TaHS<sub>2</sub> in P6<sub>3</sub>/mmc, temperature: 300, bands: hse06, carriers: holes, doping: 19 / AMSET (r²SCAN's bands fitted to HSE06's, with spin-orbit coupling) / inverse hole lifetime due to polar phonons in the impurity-free crystal at 300 K: 8.4 per ps / p-type Seebeck coefficient S (10¹⁹ cm⁻³, 300 K, AMSET): 411 μV K⁻¹
Li<sub>4</sub>ZnP<sub>2</sub> in R3m, temperature: 300, carriers: holes, doping: 19 / DFT-r2SCAN / inverse hole lifetime due to polar phonons in the impurity-free crystal at 300 K: 53.0 per ps / optical dielectric constant (AMSET input): 8.2 / DC dielectric constant specified in the AMSET settings: 16.8 / polar phonon effective energy ħω_eff: 42 meV / longitudinal modulus used as AMSET input: 113 GPa